Compound, Space group, Case, Method, Result
Na₂Ca₃Ta₂O₉, "R32, no. 155", -, DFT-r2SCAN, wavenumber of the most intense infrared band 651 cm⁻¹; highest infrared intensity among the vibrational modes 1659 km/mol; sum of IR intensities 11391 km/mol; highest polar LO phonon frequency 827 cm⁻¹
Zr₄S₇Te, "R3m, no. 160", on the lattice of Sn4S7Te, BLYP, calculated energy gap 0.3 eV
FeRhPdCu, "F4̄3m, no. 216", -, DFT-r2SCAN, mean Bader basin volume V_Bader of Fe 10.2 Å^3; mean Bader basin volume V_Bader of Rh 16.1 Å^3; mean Bader basin volume V_Bader of Pd 15.8 Å^3; mean Bader basin volume V_Bader of Cu 10.8 Å^3
MgPbSnS₃(112̄0) surface, "P3m1, no. 156", 7.9 Å film, DFT-r2SCAN, surface ionization potential (IP) 4.8 eV
HoTmAg₂Te₄, "Cmm2, no. 35", -, r²SCAN+rVV10, average volume per atom 29 A^3/atom
Sc₆RuZn₃, "P2₁/m, no. 11", -, DFT-r2SCAN, g(E_F) 0.41 per eV per atom
CsRbKP, "F4̄3m, no. 216", -, DFT-PBEsol, average volume per atom 34 A^3/atom
CaCd₂Cl₆, "R3, no. 146", -, r²SCAN+rVV10, enthalpy of formation -1.8 eV/atom